First-principles data

orthorhombic TbPdSn in Pnma by r²SCAN -> states at the Fermi level 0.45 per eV per atom
Ti3Pd2Zn2 in R-3m by r²SCAN -> states at the Fermi level 0.58 per eV per atom
monoclinic Ca₈Rh₂Cu in Cm by r²SCAN -> states at the Fermi level 0.53 per eV per atom
monoclinic IrCu₃Zn in P2₁/m by r²SCAN -> states at the Fermi level 0.40 per eV per atom
monoclinic Pd₈InAl₂ in C2/m by r²SCAN -> states at the Fermi level 0.35 per eV per atom
Y6Pt2Te3Se in C2/m by r²SCAN+rVV10 -> states at the Fermi level 0.50 per eV per atom
SrIrSb in C2/m by r²SCAN+rVV10 -> states at the Fermi level 0.29 per eV per atom
orthorhombic Ag₂InSiTe₄ in Fmm2 by r²SCAN+rVV10 -> states at the Fermi level 0.19 per eV per atom
trigonal Ba₃YHf₂O₉ in P-3m1 by r²SCAN -> states at the Fermi level 0.40 per eV per atom
hexagonal La₅Ir₁₉P₁₂ in P-62m by r²SCAN -> states at the Fermi level 0.40 per eV per atom
Sc3Pt in Cmcm by r²SCAN -> states at the Fermi level 0.90 per eV per atom
LaCuIn5 in P4/mmm by r²SCAN -> states at the Fermi level 0.43 per eV per atom
orthorhombic La₆AgAl₅ in Cmmm by r²SCAN -> states at the Fermi level 0.83 per eV per atom
tetragonal La₂Ag₃GaAl₄ in P-4m2 by r²SCAN -> states at the Fermi level 0.40 per eV per atom
orthorhombic HfNbMo₄ in Cmmm by r²SCAN -> states at the Fermi level 0.48 per eV per atom
orthorhombic ZrAl₂Ge₂ in Cmcm by r²SCAN -> states at the Fermi level 0.45 per eV per atom